First-principles data

Ca2Ir3O8 (R-3m), (0001) surface, ending in Ca over 3 O by r2SCAN => E_vac − E_F 2.66 eV
Mn2ZrF8 (C2/m, No. 12) by r²SCAN+U => calculated band gap 4.35 eV
BiSiSe3 (R-3, No. 148), As_{Se} by r²SCAN+rVV10 with HSE06 band edges => (0/1-) acceptor level above the valence band 0.02 eV, (0/1-) acceptor level below the conduction band 1.28 eV
α-Al2O3 (R-3c, No. 167), (La_{Al} + Hf_{Al}) complex by PBE0 (remark: Hf_Al–La_Al(+3) may not be converged) => E_bind for Hf_{Al} (q = +1) + La_{Al} (q = +2) -> (Hf_{Al}–La_{Al}) (q = +3) (isolated defects minus complex) -0.21 eV